formula & space group & case & method & remark & result \\
\hline
orthorhombic Sr₂ZnO₃ & Pnma, no. 62 & - & r2SCAN meta-GGA & - & total (electronic + ionic) dielectric constant 13 \\
monoclinic C₂₆H₃₀O₁₉ & C2, no. 5 & - & r2SCAN+rVV10 & - & C 2p orbital occupancy per atom 2.5; carbon 2p band centre (filled states only, valence band top at zero) -5.80 eV; H 1s orbital occupancy per atom 0.5; hydrogen 1s band centre (filled states only, valence band top at zero) -6.35 eV; O 2p orbital occupancy per atom 4.6; oxygen 2p band centre (filled states only, valence band top at zero) -4.65 eV \\
Re3N & P-6m2 & - & PBEsol + spin-orbit coupling & - & Tc using a Morel–Anderson pseudopotential μ* of 0.10 2.2 K; Tc using a Morel–Anderson pseudopotential μ* of 0.16 0.55 K \\
rhombohedral Mg₂NiZn₃ & R-3m, no. 166 & - & r2SCAN meta-GGA & - & mean atomic volume 15 Å3/atom \\
rhombohedral Y₂SiTe & R-3m, no. 166 & - & r2SCAN meta-GGA & - & ρ 5.02 g cm⁻³; energy relative to competing phases 11 meV per atom; cohesive energy 5.09 eV per atom; density of states at the Fermi level 0.11 per eV per atom \\
monoclinic Gd₂NiPtO₆ & P2₁/c, no. 14 & - & r2SCAN+U & - & energy above the convex hull 5 meV per atom; ρ 9.41 g cm⁻³; E_form (SOC) -2.451 eV per atom \\
CuP2O6 & C2/c & - & r2SCAN meta-GGA & - & largest on-site spin moment (sphere-integrated) 0.76 Bohr magnetons; average spin splitting in the highest 1 eV of occupied states 0.023 eV; average spin splitting in the lowest 1 eV of unoccupied states 0.003 eV \\
film of monoclinic Y₂GeO₅(20-1) on 2H delafossite AgAlO₂(11-20) & - & - & r2SCAN+rVV10 & - & interfacial work of separation 1.36 J m-2; shortest nearest-neighbor distance across the interface 1.76 angstrom; interface dipole (ID) -0.04 eV \\
rhombohedral ordered K₀.₅Na₀.₅I & R-3m, no. 166 & - & r2SCAN+rVV10 & - & hole effective mass in the ab plane 2.3 m_0; c-axis hole mass mh,c 2.5 m_0 \\
tetragonal Zr₃Zn₂In & P4/mmm, no. 123 & - & HSE06 hybrid DFT & - & compression modulus 102 GPa \\
amorphous Ge31Te48Se21 & - & - & r2SCAN+rVV10 & a learned potential made the glass & electronic dielectric constant εel 12.4; static dielectric constant 21.1 \\
orthorhombic Ni₃Ir₂Cu & Fddd, no. 70 & - & r2SCAN meta-GGA & - & mean atomic volume 12 Å3/atom \\
tetragonal SnPbTe₂ & P4/mmm, no. 123 & 3/3 superlattice & r2SCAN meta-GGA & - & mean atomic volume 34 Å3/atom \\
Cd5TeS4 & R3m & - & r2SCAN+rVV10 & - & mean on-site interatomic force constant (IFC) for Cd 92 N/m; mean on-site interatomic force constant (IFC) for Te 127 N/m; mean on-site interatomic force constant (IFC) for S 118 N/m \\
tetragonal HfAgGe & I4/mmm, no. 139 & - & r2SCAN meta-GGA & - & ε2^inter(3 eV) 13; ε2^inter(5 eV) 10 \\
monoclinic KPuGeO₅ & C2/c, no. 15 & - & r2SCAN+U & - & K 3p orbital occupancy per atom 6.0; potassium 3p band centre (filled states only, valence band top at zero) -11.18 eV; Pu 6d orbital occupancy per atom 1.5; plutonium 6d band centre (filled states only, valence band top at zero) -3.30 eV; Pu 5f orbital occupancy per atom 4.6; plutonium 5f band centre (filled states only, valence band top at zero) -1.86 eV \\
triclinic CaMnP₂O₇ & P-1, no. 2 & - & r2SCAN+U & - & electron effective mass along a direction 11° from [1−10] 0.49 m_0; electron effective mass at 15° from the c axis 0.53 m_0; electron effective mass along a direction 18° from [11−1] 0.58 m_0 \\
rhombohedral Ca₃SiO₅ & R3m, no. 160 & - & r2SCAN meta-GGA & - & Ca phonon band center 228 cm^-1; Si phonon band center 587 cm^-1; O phonon band center 435 cm^-1 \\
C6H6N4O4 & P-1 & - & r2SCAN+rVV10 & - & effective mass of electrons 5.50 m_0 \\
hexagonal ScMn₆GaSn₅ & P-6m2, no. 187 & - & r2SCAN meta-GGA & - & net magnetization 0.0 μB per atom \\
orthorhombic RuF₂Br₂ & Cmmm, no. 65 & - & MS-PBEl & not the ground state; doubtful: it includes the strain energy of another functional's geometry & heat of formation -0.9 eV per atom \\
film of InSe(0001) (P6₃/mmc) on hexagonal SrIn₂P₂(0001) & - & - & r2SCAN+rVV10 & - & shortest nearest-neighbor distance across the interface 3.28 angstrom; interface dipole (ID) 0.323 eV \\
monoclinic CsGaPo₂ & C2/c, no. 15 & elements: metals & r2SCAN meta-GGA & - & lowest E_f (antisite pair) 2.68 eV \\
orthorhombic NaMg₂TcN₄ & Pmn2₁, no. 31 & - & r2SCAN meta-GGA & - & C44 38.8 GPa; C55 57.6 GPa; C66 59.3 GPa \\